According to HSE06, LiTl2LaCl6 in Fm-3m has a theoretical bandgap of 5.2 eV.
At the HSE06@PBE level, ordered In0.5Al0.5P in P3m1 (cell parameters taken from GaAlP2) shows a theoretical bandgap of 2.0 eV. In the lab, In0.5Al0.5P (alloy, F-43m) shows a smallest direct gap of 2.61 eV (film, 6e+17 carriers per cm³, p-type cladding layer in laser structure, photoreflectance).